Calculated properties

AlInN3Sc (No. 156) by PET-MAD-S 1.6 (machine-learned potential) => unit cell volume (6 atoms) 64.16 Å³, volume per atom 10.69 Å³
platinum digermanide (No. 139) by r²SCAN => unit cell volume (Z = 2) 102.8 Å³
LuNbN2 (P63/mmc) by rev-vdW-DF2 => unit cell volume (Z = 2) 93.12 Å³, volume per atom 11.64 Å³
δ-MoN (P63mc) by PBEsol => unit cell volume (Z = 8) 157.6 Å³
Zr2VC (P63/mmc) by r²SCAN+D3(BJ)-ATM => unit cell volume 132.0 Å³, number of formula units Z 2, volume per atom 16.50 Å³
wurtzite magnesium selenide (No. 186) by PBEsol => unit cell volume 104.6 Å³, number of atoms in the cell 4
LiBaZnF6 (P312) by HSE06 => unit cell volume 133.3 Å³, number of formula units Z 1, volume per atom 14.81 Å³
Br2Ge2Te (No. 166) by rev-vdW-DF2 => unit cell volume (hexagonal axes, Z = 3) 428.7 Å³, volume per atom 28.58 Å³
ZnO (R-3m) by r²SCAN+D3(BJ) => unit cell volume (hexagonal axes, Z = 3) 58.06 Å³, volume per atom 9.678 Å³
AlAsInN (No. 156) by PET-MAD-S 1.6 (machine-learned potential) => unit cell volume 75.23 Å³, number of atoms in the cell 4
Ga2N3Si (No. 8) by r²SCAN => unit cell volume (Z = 4) 260.6 Å³, volume per atom 10.86 Å³
CuPt-ordered AlInP2 (No. 160) by GFN1-xTB (tight binding) => unit cell volume (hexagonal axes) 285.5 Å³, number of formula units Z 3
L12 titanium trialuminide by EAM (force field) => unit cell volume (Z = 1) 66.45 Å³, volume per atom 16.61 Å³
Cl6Cs2CuDy (No. 225) by SevenNet-l3i5 (machine-learned potential) => unit cell volume (40 atoms) 1166 Å³
Cs2P2S6 (Immm) by r²SCAN+rVV10 => unit cell volume 588.2 Å³, number of atoms in the cell 20, volume per atom 29.41 Å³
TaNbC2 (C2) by PET-OMAD-S (machine-learned potential) => unit cell volume 351.6 Å³, number of atoms in the cell 32
FeO3Tl (No. 62) by r²SCAN+U => unit cell volume (20 atoms) 228.8 Å³, volume per atom 11.44 Å³
CdHgSSe (No. 25) by RPBE => unit cell volume 118.2 Å³, number of formula units Z 1
Ge2MoPt2Si (No. 26) by r²SCAN => unit cell volume (12 atoms) 186.6 Å³
stannum indium sulfide (No. 160) by r²SCAN => unit cell volume (hexagonal axes) 928.2 Å³, number of formula units Z 3, volume per atom 23.80 Å³
Sr2CaH6 (P21/c) by r²SCAN => unit cell volume 496.8 Å³, number of atoms in the cell 36
ScCuS2 (P3m1) by PBE => unit cell volume (4 atoms) 73.49 Å³
GeSi2O6 (C2) by PBE => unit cell volume (Z = 2) 245.3 Å³
Ba2O6PbZr (No. 225) by PET-MAD-S 1.6 (machine-learned potential) => unit cell volume (40 atoms) 613.4 Å³
Cd4HgSTe4 (No. 160) by r²SCAN => unit cell volume (hexagonal axes) 996.0 Å³, number of atoms in the cell 30
GaLa3Pb2 (No. 164) by mBEEF => unit cell volume (Z = 1) 183.1 Å³
AgAsTe2Tl2 (No. 119) by HSE06 => unit cell volume (Z = 2) 403.0 Å³
As4BaGe2Rh2 (No. 1) by r²SCAN => unit cell volume 1592 Å³, number of formula units Z 8
SbTe5 (No. 5) by r²SCAN+D4 => unit cell volume 850.8 Å³, number of formula units Z 4
CdZn3S4 (P-43m) by HSE06+D3 => unit cell volume 163.6 Å³, number of atoms in the cell 8
O21Y10 (No. 1) by r²SCAN+rVV10 => unit cell volume (Z = 1) 389.1 Å³
Ba2BiNbO6 (No. 2) by PBEsol => unit cell volume 154.9 Å³, number of formula units Z 1, volume per atom 15.49 Å³